First-principles data

We ran r2SCAN+rVV10 with HSE06 band edges on a Nd-for-Na substitution (Nd_Na) in KNaTe (Pnma) (under the most favorable growth conditions for the defect) (remark: further charges may be stable) and found that its formation energy with Fermi level at valence band top (charge +2) is -2.76 eV, its formation energy with Fermi level at valence band top (charge +1) is -0.68 eV and its formation energy with Fermi level at valence band top (charge 0) is 2.10 eV. We ran HSE06 on Cs2KSn2Br7 (I4/mmm) and found that its computed least direct gap is 1.36 eV, its computed band gap with spin-orbit coupling is 1.14 eV and its computed least direct gap with spin-orbit coupling is 1.14 eV. We ran r2SCAN on RhZn3 (P63/mmc) and found that its field gradient Vzz (Rh) is -2.47 ×10²¹ V/m², its field gradient's asymmetry (Rh) is 0.00, its field gradient Vzz (Zn) is 2.51 ×10²¹ V/m², its field gradient's asymmetry (Zn) is 0.48, its quadrupole coupling size (Zn) is 7.40 MHz and its highest NQR line (Zn) is 2.13 MHz. We ran r2SCAN on Sr3Lu4O9 (R32) and found that its electron mass (in the ab plane) is 0.52 m_e and its electron mass (along c) is 0.45 m_e. We ran r2SCAN+rVV10 with HSE06 band edges on a N-for-Se substitution (N_Se) in Ag2CdSiTe2Se2 (C2) and found that its unpaired electrons (charge 0) is 1 and its unpaired electrons (charge -1) is 0.00. When WCu3 (P63/mmc) is calculated with MACE-MPA-0 (machine-learned potential), the volume is 12.9 Å³/atom. When Sc3SiB6 (Pmma) is calculated with r2SCAN, the volume is 10.9 Å³/atom. When C8H10K2N2Zn (C2/c) is calculated with r2SCAN+rVV10, the shear modulus is 5.0 GPa, the Young's modulus is 13.0 GPa, the Poisson ratio is 0.30, the density is 1.54 g/cm³, the hydrostatic bulk modulus is 10.4 GPa and the universal anisotropy index is 0.75. When Ba12Pd5Au (C2/m) is calculated with r2SCAN+rVV10, the mean Bader basin volume (Ba) is 46.5 Å³, the mean Bader basin volume (Pd) is 42.9 Å³ and the mean Bader basin volume (Au) is 47.3 Å³. We ran r2SCAN on Gd2GeMoO8 (I-4) and found that its energy above hull is 0.0 meV/atom, its cohesive energy is 6.21 eV/atom and its density is 6.86 g/cm³. We ran r2SCAN+rVV10 on a monoclinic NbAs2(10-1)/cubic CaTe(100) stack and found that its shortest distance across is 2.91 Å and its interface dipole is 0.717 eV. When an atomically thin sheet of SnS2 (R-3m) (1-layer) is calculated with PET-OMAD-S+D3(BJ) (machine-learned potential), the cleavage energy is 0.49 J/m2. We ran PBEsol on HfTiRuFe (P4mm) and found that its density of states within about 0.2 eV of the Fermi level is 0.390 states/eV per atom. When CaZnSe2 (R-3m) is calculated with SevenNet-l3i5 (machine-learned potential), the lowest optical phonon at the zone centre (negative if imaginary) is 31.34 cm⁻¹. We ran r2SCAN+rVV10 on LiTlTcBr6 (P-31c) and found that its sizes of spin moments (with spin-orbit coupling, Tc) is 2.16 μB. When V2Si2O7 (P-1) is calculated with r2SCAN, the density is 3.79 g/cm³, the energy above competing phases is 57 meV/atom and the cohesive energy is 6.30 eV/atom. We ran r2SCAN+rVV10 on ordered Ba0.25Sr0.5Ca0.25Se (P2/m) and found that its electron density of states mass is 0.88 m_e, its effective density of conduction states at 300 K is 2.1e+19 per cm³, its distance to the next conduction band is 0.01 eV, its hole mass is 0.83 m_e, its hole density of states mass is 1.2 m_e and its effective density of valence states at 300 K is 3.4e+19 per cm³. When CaCu10Ag (Pmmm) is calculated with r2SCAN, the formation energy is 0.01 eV/atom. When Nb5ZnB2 (I4/mcm) is calculated with r2SCAN, the quadrupole coupling size (B) is 0.466 MHz and the highest NQR line (B) is 0.235 MHz. We ran r2SCAN+rVV10 on amorphous Si91Ba9 oxide (remark: a learned potential made the glass) and found that its density is 2.620 g/cm³, its Young's modulus is 61.436 GPa, its mean coordination of the cations is 4.250, its mean bond length is 1.797 Å and its formation energy is -3.000 eV/atom. We ran r2SCAN on Cd2Sn2As2BiSb (C2) (+1.2% [100] uniaxial strain) (remark: doubtful: the gap is so narrow that the bands may be crossed or inverted) and found that its computed smallest direct gap is 0.051 eV. We ran r2SCAN on the O self-interstitial complexed with the O self-interstitial (O_i–O_i) in C-type Y2O3 and found that its transition level above valence band (+2/+1) is -0.33 eV, its transition level above valence band (+1/0) is 0.29 eV and its transition level above valence band (0/-2) is 1.09 eV. We ran r2SCAN's bands fitted to HSE06's (with spin-orbit coupling) on Mg4CdSe5 (Cmc21) (temperature: 900, bands: hse06, carriers: electrons, doping: 19) and found that its band gap of the bands used, in HSE06 with spin-orbit coupling is 3.03 eV. When La4FeGa3O12 (P-1) is calculated with r2SCAN+U (remark: without LO-TO splitting), the highest zone-center phonon is 711 cm-1. We ran r2SCAN on SmCo2In (100) (Pmma) (top layer half a plane of Co, then SmCoIn) and found that its tensile surface stress averaged over directions is 1.9 N/m. When MgAu3Zn2 (Cmmm) is calculated with r2SCAN, the absorption of a small sphere in water (400 to 700 nm) is 9.8 μm²/μm³ and the absorption of a small sphere in water (700 to 1350 nm) is 2.5 μm²/μm³. We ran HSE06 on Li7FeN4 (P21/m) and found that its computed gap of one spin is 2.19 eV. When Ca2Cu3Zn4 (Fmmm) is calculated with r2SCAN, the mean Bader charge (Ca) is 1.33 e, the mean Bader charge (Cu) is -0.43 e and the mean Bader charge (Zn) is -0.34 e. We ran GFN1-xTB (tight binding) on ordered Si0.5Sn0.5 (P-6m2) (+1.6% biaxial strain parallel to (0001), zero out-of-plane strain) and found that its energy relative to the unstrained cell is 6.155 meV/atom and its mean in-plane stress, positive in tension is 2.115 GPa. When Si(001)/ZrSi2(010) heterointerface with P atoms occupying Si sites (0.42·10¹⁴ at./cm²) is calculated with r2SCAN (remark: the contact is strongly strained; an idealized interface; this method failed its lab check), the segregation energy (from the interior of Si) is -0.61 eV and the segregation energy (from the interior of ZrSi2) is -0.04 eV. When CsInTe2 (C2/c) is calculated with r2SCAN+rVV10, the electron mass (at 5° from c) is 0.45 m_e and the electron mass (across that direction) is 0.22 m_e. When Ga2Hf5N3 (R-3m) is calculated with Eliashberg theory (on r2SCAN's linear response, with PBEsol's spin-orbit correction), the Sommerfeld coefficient γ in r2SCAN, with any correction for spin-orbit coupling is 10.11 mJ/(mol K²), the superconducting temperature by anisotropic Eliashberg theory in r2SCAN, with any correction for spin-orbit coupling is 0.6 K, the electron-phonon coupling λ is 0.43, the superconducting temperature by isotropic Eliashberg theory in r2SCAN, with any correction for spin-orbit coupling is 0.6 K, the London penetration depth without defects in r2SCAN, with any correction for spin-orbit coupling is 73 nm and the coherence length without defects in r2SCAN, with any correction for spin-orbit coupling is 747 nm.